First-principles data

- AlN2Ti in P-4m2, #115: DFT (PBE) bulk modulus K 190 GPa
- InLi2Sc in P6_3/mmc, #194: r2SCAN meta-GGA ρ 3.99 g/cm³, energy relative to competing phases 71 meV atom⁻¹, E_coh per atom 2.66 eV/atom, total DOS at the Fermi energy 0.19 per eV per atom
- In2Te3 (indium(III) telluride), 2D sheet, bilayer, 0° twist, Te over deeper-lying Te: rVV10 D(E) averaged from about 0.2 eV below to about 0.2 eV above E_F 0.382 states/eV per atom
- PdCl2 in C2/m: r2SCAN+rVV10 ρ 4.29 g/cm³, energy relative to competing phases 41 meV atom⁻¹, E_coh per atom 3.01 eV/atom [observed: PdCl2 (phase not stated): cohesive energy = 2.83 eV per atom (heats of formation); PdCl2 (rhombic, Pnnm): density = 4 g/cm³]
- BaF4Pb in R-3m, #166: HSE06 hybrid DFT ε_inf 2.58, frequency of the lowest-lying optical mode 17 1/cm, maximum phonon frequency ω_max 334 1/cm
- S2TaTe2Ti in C2/m, #12, 2D sheet, 2-layer slab: PBE+D3(BJ) cleavage energy 0.6 J/m^2
- rock-salt PbTe in Fm-3m: PET-OMAD-S (machine-learned potential) G_VRH 19.86 GPa, polycrystalline Young's modulus (Hill) 51.02 GPa, ν (Hill average) 0.284, longitudinal acoustic velocity (polycrystalline average) 2.814 km/s, aggregate shear-wave velocity V_S 1.545 km/s, Debye temperature (elastic) 159.2 K [observed: shear modulus = 22 GPa (cubic, 293 K, polycrystal average from single-crystal data), Young's modulus = 58 GPa, Poisson's ratio = 0.26, longitudinal speed of sound = 2900 m/s (NaCl type), transverse speed of sound = 1610 m/s, or 1.61 km/s (rock-salt, ultrasonic), Debye temperature = 128 K]
- IrNiRu2 in P-6m2, #187: DFT-LDA computed energy gap 0.0 eV
- NdMnO3 in Pnma: r2SCAN+U ρ 6.79 g/cm³, energy relative to competing phases -60 meV atom⁻¹
- GaK2Pd3 in P6_3/mmc, #194: r2SCAN meta-GGA net spin moment 0.0 Bohr magnetons per atom
- nitratine (NaNO3) in R-3c, at 2.5 GPa: DFT (PBE) computed energy gap 3.1 eV
- BaFe4O7 in P312, #149: r2SCAN meta-GGA maximum local magnetic moment 3.85 μB, μ_0M 0.00 T, energy of the lowest non-ferromagnetic order relative to the ferromagnetic state -413 meV per magnetic atom
- BaO7UW in Cmcm, #63: r2SCAN+rVV10 mean atomic volume 14 Å3/atom
- BiO6Re2 in C2/c, #15: DFT (PBE) net spin moment 0.0 Bohr magnetons per atom
- γ-indium monoselenide: HSE06 hybrid DFT computed max. energy gap near E_F 1.073 eV, computed ε(lowest unoccupied) − ε(highest occupied) 1.073 eV [observed: band gap = 1.32 eV (rhombohedral, indirect)]
- β-lithium orthotantalate: r2SCAN+rVV10 with independent particles and HSE06's gap, where absorption reaches 1 per μm (remark: by direct transitions alone, 0.18 eV above the indirect gap) optical absorption edge taken at α = 1 μm⁻¹ 6.40 eV